Simulation summary

Ni4Cu5Al3 (space group P3m1) by PBEsol → volume 11.5 Å³/atom
LaCoAsO6 (space group No. 5) by r2SCAN+U → B_0 165 GPa
zirconium niobium rhenium sulfide ZrNb2ReS8 (space group No. 156) by HSE06+D3(BJ) → average DOS within approximately ±0.4 eV of the Fermi level 0.403 states/eV per atom
Bi3Sb3S2Te7 (space group No. 1), two-dimensional structure, number of layers: 2 by r2SCAN+D3(BJ) → cleavage energy E_cl 0.31 J/m²